Calculated properties

- BaAgAu$_{2}$Ga (#119): r²SCAN mean atomic volume 23.9 Å³ per atom
- Sc2HgO4 (C2/m, no. 12): r²SCANh computed bandgap energy 3.30 eV
- KPuF$_{4}$ (#123): r²SCAN total magnetic moment per atom 0.00 Bohr magnetons per atom
- VFePt$_{3}$ (#15): r²SCAN+SOC MAE/V 3.71 MJ/m³, magneto-crystalline anisotropy energy E$_{MCA}$ 0.83 meV per magnetic atom, anisotropy field 24 T, dimensionless magnetic hardness (κ) 5.66, upper limit of the energy product 29 kJ/m³, spin magnetization 0.38 T
- LiCuCrF$_{6}$ (#15): r²SCAN+U formation energy per atom -2.67 eV atom⁻¹
- CaCu4As2 (R-3m): r²SCAN+SOC (remark: The undoped crystal's own electrons and holes change the coefficient by 10 μV/K or more up to 10²¹ per cm³ at 300 K, up to 10²¹ at 600 K and up to 10²¹ at 900 K, and the second set's often at heavier doping and lower temperature too. Those values, of which some even have their sign reversed, hang on the overlap, and on giving electrons and holes the same relaxation time. r2SCAN can close a real gap. HSE06 gives these bands no gap) S$_{a}$ (undoped, 300 K) -5 μV K⁻¹, S$_{a}$ (undoped, 600 K) -8 μV K⁻¹, S$_{a}$ (undoped, 900 K) -6 μV K⁻¹, intrinsic S$_{cc}$(300 K) -23 μV K⁻¹, intrinsic S$_{cc}$(600 K) -43 μV K⁻¹, intrinsic S$_{cc}$(900 K) -60 μV K⁻¹
- NaAg$_{2}$GaF$_{8}$ (#12): r²SCAN shortest Ga–F bond length 1.89 Å, shortest Ag–F bond length 2.03 Å, shortest Na–F bond length 2.20 Å
- CoCu$_{3}$In$_{6}$ (#156): r²SCAN computed bandgap energy 0.00 eV
- La$_{3}$CuAl$_{3}$Ge$_{2}$ (#189): r²SCAN number of 5d electrons per lanthanum atom in filled states 2.3, occupied La 5d band center relative to the Fermi level -2.26 eV, number of 4f electrons per lanthanum atom in filled states 0.2, occupied La 4f band center relative to the Fermi level -1.63 eV, number of 3d electrons per copper atom in filled states 9.7, occupied Cu 3d band center relative to the Fermi level -3.44 eV
- GaN channel with an a-La$_{0.7}$Mg$_{0.3}$O$_{1.35}$ dielectric: r²SCAN with hybrid band edges (remark: a learned potential made the glass) hole barrier height 0.594 eV
- La2ZrRh4Sb3 (P-4m2): r²SCAN total magnetic moment per atom 0.00 Bohr magnetons per atom
- Li$_{3}$Mo(PO$_{4}$)$_{2}$ (#12): r²SCAN+U hole effective mass at 3 degrees from the direction perpendicular to the bc plane 6.2 m_e, effective hole mass parallel to b 12 m_e
- Y$_{2}$Au$_{3}$Ga$_{5}$ (#115): r²SCAN reflectance at a wavelength of 450 nm 51 %, reflectance at a wavelength of 550 nm 56 %, reflectance at a wavelength of 633 nm 54 %, reflectance at a wavelength of 650 nm 54 %
- Ag$_{5}$ZnSn (#123): r²SCAN number of 4d electrons per silver atom in filled states 9.9, occupied Ag 4d band center relative to the Fermi level -4.94 eV, number of 3d electrons per zinc atom in filled states 10, occupied Zn 3d band center relative to the Fermi level -7.66 eV, number of 5s electrons per tin atom in filled states 1.7, occupied Sn 5s band center relative to the Fermi level -7.40 eV
- Li$_{3}$Ba$_{2}$GaBi$_{4}$ (#115): r²SCAN+rVV10 density of states at the Fermi level with spin-orbit coupling 0.22 per eV per atom
- RhCuAg (P4/nmm): r²SCAN reflectance at a wavelength of 450 nm 67 %, reflectance at a wavelength of 550 nm 70 %, reflectance at a wavelength of 633 nm 74 %, reflectance at a wavelength of 650 nm 74 %
- WRuCu$_{2}$Al$_{6}$ (#5), Au replacing Cu (14-fold site), 1-in-6 replacement: PBEsol substitutional energy -0.50 eV
- SrSnIrO$_{6}$ (#163): r²SCAN B/G 2.29, compressional wave velocity 4.95 km s⁻¹, sound velocity v$_{T}$ (shear mode) 2.60 km s⁻¹, mean sound velocity v$_{m}$ 2.91 km s⁻¹, Θ$_{D}$ 355 K, minimum lattice contribution to the thermal conductivity 0.95 W/m-K
- Sc4HfRu5 (P4/mmm): r²SCAN formation energy per atom -0.64 eV atom⁻¹
- Fm-3m Au(100) on Cmce KO(111), fit 3: r²SCAN+rVV10 (remark: this method failed a lab check: work of separation) separation work 0.577 J m⁻²
- Pnma CaSnO3(010) on P4mm PbTiO3(100): r²SCAN+rVV10 separation work 2.83 J m⁻², shortest interatomic distance across the interface 1.92 Å, interface dipole -1.38 eV
- BaSrCuGeSi2 (Fmmm): r²SCAN elastic stiffness constant C$_{44}$ 32.2 GPa, elastic stiffness constant C$_{55}$ 56.7 GPa, elastic stiffness constant C$_{66}$ 40.4 GPa
- BiFe$_{2}$ScO$_{6}$ (#146): r²SCAN+U (remark: without LO-TO splitting) highest optical phonon frequency at Γ 649 1/cm
- SrCaNF (#160): r²SCAN formation energy per atom -2.15 eV atom⁻¹